Computed values

We ran HSE06 hybrid DFT on Cs2Sr2(CO3)3 (space group I2_13, no. 199) and found that its calculated band gap is 6.49 eV.
We ran HSE06 hybrid DFT on Ca2SnSe2S (space group Imm2, no. 44) and found that its calculated band gap is 1.78 eV.
We ran r2SCAN meta-GGA on the (110) surface of TiTa2Te4 (space group C2/m) (3.5 Å film) and found that its calculated band gap is 0.00 eV.
When the HgSbP (11-20) surface (space group P3m1, no. 156) (d_slab = 7.7 Å) is calculated with HSE06 hybrid DFT, the calculated band gap is 0.68 eV.